Crystal & Symmetry & Functional & Result \\
\hline
Sr3Zr2Nb2O12 & R-3m & r²SCAN & nearest neighbours (Nb–O) 1.97 Å; nearest neighbours (Zr–O) 2.07 Å; nearest neighbours (Sr–O) 2.78 Å \\
V4Ru3Rh & #123 & r²SCAN & nearest neighbours (V–Ru) 2.56 Å; nearest neighbours (V–Rh) 2.67 Å \\
YPuO5 & C2/c & r²SCAN & nearest neighbours (Pu–O) 1.87 Å; nearest neighbours (Y–O) 2.24 Å \\
SrPtO3 & #186 & r²SCAN & nearest neighbours (Pt–O) 2.02 Å; nearest neighbours (Sr–O) 2.56 Å \\
Y12Ni6Ge & #204 & r²SCAN & nearest neighbours (Ni–Ni) 2.35 Å; nearest neighbours (Y–Ni) 2.65 Å; nearest neighbours (Y–Ge) 3.44 Å \\
MgZr2Pt2 & #127 & r²SCAN & nearest neighbours (Zr–Pt) 2.73 Å; nearest neighbours (Mg–Pt) 2.96 Å \\
Ni2InSe2S & Cc & r²SCAN & nearest neighbours (Ni–S) 2.21 Å; nearest neighbours (Ni–Se) 2.39 Å; nearest neighbours (In–S) 2.51 Å \\
Zr2GaC & R-3m & r²SCAN & nearest neighbours (Zr–C) 2.31 Å; nearest neighbours (Zr–Ga) 2.95 Å \\
LiCoGeO4 & Imma & r2SCAN+U & nearest neighbours (Ge–O) 1.87 Å; nearest neighbours (Co–O) 1.92 Å; nearest neighbours (Li–O) 1.92 Å \\
CaEu3V4O12 & #6 & r2SCAN+U & nearest neighbours (V–O) 1.87 Å; nearest neighbours (Ca–O) 2.36 Å; nearest neighbours (Eu–O) 2.39 Å \\
Sc4Pd5In & #123 & r²SCAN & nearest neighbours (Sc–Pd) 2.82 Å; nearest neighbours (Pd–In) 2.86 Å \\
KBaPS4 & #62 & r2SCAN+rVV10 & nearest neighbours (P–S) 2.04 Å; nearest neighbours (Ba–S) 3.12 Å; nearest neighbours (K–S) 3.39 Å \\
Li3Zr4F19 & P-1 & r²SCAN & nearest neighbours (Li–F) 1.89 Å; nearest neighbours (Zr–F) 1.94 Å \\
LaCuGa2Si & #44 & r²SCAN & nearest neighbours (Ga–Si) 2.45 Å; nearest neighbours (Cu–Si) 2.46 Å; nearest neighbours (Ga–Ga) 2.50 Å; nearest neighbours (La–Ga) 3.26 Å \\
CaAu2Zn2In & #164 & r²SCAN & nearest neighbours (Au–Zn) 2.59 Å; nearest neighbours (Au–In) 3.00 Å; nearest neighbours (Ca–Zn) 3.23 Å \\
Mn2Pd5Ga & #55 & r²SCAN & nearest neighbours (Pd–Ga) 2.56 Å; nearest neighbours (Mn–Pd) 2.67 Å \\
MgRh6Zn & #12 & r²SCAN & nearest neighbours (Rh–Rh) 2.67 Å; nearest neighbours (Rh–Zn) 2.67 Å; nearest neighbours (Mg–Rh) 2.70 Å \\
ScCoGa2 & Cmcm & r²SCAN & nearest neighbours (Co–Ga) 2.42 Å; nearest neighbours (Sc–Co) 2.62 Å \\
SrVOSe2 & #12 & r²SCAN & nearest neighbours (V–O) 1.78 Å; nearest neighbours (Sr–O) 2.49 Å; nearest neighbours (V–Se) 2.52 Å \\
Y3ZrAl8 & #160 & r²SCAN & nearest neighbours (Al–Al) 2.71 Å; nearest neighbours (Y–Al) 3.16 Å; nearest neighbours (Zr–Al) 3.17 Å \\
CsSrDyBr6 & #163 & r2SCAN+rVV10 & nearest neighbours (Dy–Br) 2.80 Å; nearest neighbours (Sr–Br) 3.03 Å; nearest neighbours (Cs–Br) 3.55 Å \\
Y2NiZn2 & #12 & r²SCAN & nearest neighbours (Ni–Zn) 2.43 Å; nearest neighbours (Y–Ni) 2.83 Å \\
Sr2Cu(BO3)2 & #12 & r²SCAN & nearest neighbours (B–O) 1.35 Å; nearest neighbours (Cu–O) 1.94 Å; nearest neighbours (Sr–O) 2.51 Å \\
CoRhGe & P4/nmm & r²SCAN & nearest neighbours (Rh–Ge) 2.43 Å; nearest neighbours (Co–Ge) 2.47 Å \\